Fe2Pt5Ge [Pbam] by r2SCAN -> states at the Fermi level 0.57 per eV per atom